1. AlFeSc2 (P4/mmm, no. 123): r2SCAN meta-GGA mean Bader atomic volume of scandium 11.9 Å³, mean Bader atomic volume of iron 22.6 Å³, mean Bader atomic volume of aluminum 26.0 Å³